{"compound": "tantalum silicide (TaSi)", "space_group": "P213", "method": "PBEsol", "volume of the unit cell [Å³]": 124.7, "number of formula units Z": 4, "volume per atom [Å³]": 15.58}
{"compound": "CaMgRh2O2", "space_group": "Fmmm", "method": "PBEsol", "unit cell volume [Å³]": 674.6, "number of formula units Z": 8, "volume per atom [Å³]": 14.05}
{"compound": "Sc-Au compound Sc2Au", "space_group": "I4/mmm", "method": "LDA", "volume of the conventional unit cell [Å³]": 119.2, "number of atoms in the cell": 6, "volume per atom [Å³]": 19.87}
{"compound": "hafnium oxide (HfO2)", "space_group": "Pca21", "method": "HSE06", "volume of the conventional unit cell [Å³]": 131.3, "number of atoms in the cell": 12, "volume per atom [Å³]": 10.94}
{"compound": "manganese iridium cobalt germanide (MnIrCoGe)", "space_group": "F-43m", "method": "MS0", "cell volume [Å³]": 204.8, "number of atoms in the cell": 16}
{"compound": "TaNbCo3Cu", "space_group": "R3m", "method": "r2SCAN", "conventional cell volume (hexagonal axes) [Å³]": 227.2, "number of formula units Z": 3}
{"compound": "ilmenite-type NiTiO3", "method": "LAK", "unit cell volume (hexagonal axes, 30 atoms) [Å³]": 309.9}
{"compound": "Pb2GeSSe2", "space_group": "Imm2", "method": "vdW-DF", "unit-cell volume (12 atoms) [Å³]": 351.8}
{"compound": "rhombohedral NaNbO3", "space_group": "R3c", "method": "AM05", "unit cell volume (hexagonal axes, 30 atoms) [Å³]": 362.1}
{"compound": "Y-Ir-Ga compound YIrGa2", "space_group": "Cmcm", "method": "PBE", "conventional cell volume [Å³]": 297.8, "number of formula units Z": 4, "volume per atom [Å³]": 18.61}
{"compound": "Ca-Ni-Pb compound Ca13Ni2Pb2", "space_group": "I4/mmm", "method": "r2SCAN", "conventional cell volume (34 atoms) [Å³]": 1089}
{"compound": "barium selenide (BaSe2)", "space_group": "C2/m", "method": "LDA", "volume of the conventional unit cell [Å³]": 175.7, "number of atoms in the cell": 6}
{"compound": "Ru-Pd-Ga compound RuPdGa2", "space_group": "P4/mmm", "method": "r2SCAN", "conventional cell volume (Z = 1) [Å³]": 55.70}
{"compound": "Ta-W compound TaW3", "space_group": "Pm-3m", "method": "EAM (force field)", "unit cell volume [Å³]": 70.23, "number of formula units Z": 1, "volume per atom [Å³]": 17.56}
{"compound": "Ba7Sr8LuO2(O2)15", "space_group": "P1", "method": "r2SCAN0", "cell volume V (Z = 1) [Å³]": 733.4, "volume per atom [Å³]": 15.28}
{"compound": "double perovskite Ba2MgWO6", "space_group": "Fm-3m", "method": "r2SCAN", "unit cell volume (40 atoms) [Å³]": 533.2, "volume per atom [Å³]": 13.33}